Calculated properties

1. Bi4S5Te in C2/m, no. 12: r²SCAN+rVV10 lowest optical phonon frequency 10 cm-1, wavenumber of the highest vibrational mode at the Brillouin zone center with TO–LO splitting 284 cm-1